DFT results

[r2SCAN+U+rVV10] CoC8O4F4·4H2O (P-1): onset of opposite-spin states below the top of the valence band = 0.14 eV, onset of opposite-spin states above the bottom of the conduction band = 0.00 eV
[r2SCAN+rVV10] K3Gd3P4S16 (C2/c): onset of opposite-spin states below the top of the valence band = 0.04 eV, onset of opposite-spin states above the bottom of the conduction band = 0.07 eV